DFT results

PBEsol+DMFT gives Mn2Mg5Ga (Pbam, No. 55) a largest lasting moment of a d shell in the paramagnet of 3.339 μB and a largest instantaneous moment of a d shell of 3.474 μB.
PBEsol+DMFT predicts that Zr2CrN (P63/mmc, No. 194) (remark: not the ground state) has a largest lasting moment of a d shell in the paramagnet of 4.027 μB and a largest instantaneous moment of a d shell of 4.181 μB.
PBEsol+DMFT predicts that Y4Rh4PbSi3 (I4mm) has a largest lasting moment of a d shell in the paramagnet of 0.059 μB, a largest instantaneous moment of a d shell of 1.196 μB and a mass enhancement of the quasiparticles of 1.032.
PBEsol+DMFT gives HfFe5B2 (Immm, No. 71) a largest lasting moment of a d shell in the paramagnet of 1.447 μB and a largest instantaneous moment of a d shell of 2.158 μB.
PBEsol+DMFT predicts that a ruthenium substitutional on cobalt in full-Heusler Co2FeAl (dopant: Ru, 12.5%) has a largest lasting moment of a d shell in the paramagnet of 2.567 μB and a largest instantaneous moment of a d shell of 2.783 μB.
PBEsol+DMFT gives a neutral manganese vacancy defect in MnCl2Br2 (P-1, No. 2) (30-atom supercell) a largest lasting moment of a d shell in the paramagnet of 3.283 μB and a largest instantaneous moment of a d shell of 3.490 μB.
PBEsol+DMFT predicts that MnCo3Pt2Ni2 (P-4m2, No. 115) (at 12 GPa) has a largest lasting moment of a d shell in the paramagnet of 3.463 μB and a largest instantaneous moment of a d shell of 3.652 μB.
PBEsol+DMFT predicts that HfMo2C3 (P-3m1, No. 164) has a largest lasting moment of a d shell in the paramagnet of 0.109 μB, a largest instantaneous moment of a d shell of 1.740 μB and a mass enhancement of the quasiparticles of 1.105.